DFT results

β-MgCl₂ (No. 164), missing Cl atom by the study of a defect in DD-RSH-CAM (with r2SCAN+rVV10's lattice and size correction) -> acceptor charge transition level (CTL) of the defect above EV in DD-RSH-CAM 6.57 eV, DD-RSH-CAM energy separation between the deepest defect level and the nearer of the VBM and CBM 2.97 eV, EC − ED of the anion vacancy (DD-RSH-CAM) 2.97 eV